Formula  Symmetry  Theory  Calculated band gap indirectness (E_dir − Eg) from the optimally tuned hybrid [eV]
Ag₂S  Cmcm  an optimally tuned hybrid (PBE-based, with a spin-orbit correction)  0.42
RuTeSe  P2₁3  an optimally tuned hybrid (PBE-based, with a spin-orbit correction)  0.26
MgBeTe₂  Pna2₁  an optimally tuned hybrid (PBE-based, with a spin-orbit correction)  0.00
ZrF4  P42/m  an optimally tuned hybrid (PBE-based, with a spin-orbit correction)  0.00
Li₂Cd₃GeTe₃Se₂S  P1  an optimally tuned hybrid (PBE-based, with a spin-orbit correction)  0.01
Sr₂BN₂F  Pnma  an optimally tuned hybrid (PBE-based, with a spin-orbit correction)  0.00
ZnAl2SiAs4  I-4  an optimally tuned hybrid (PBE-based, with a spin-orbit correction)  0.00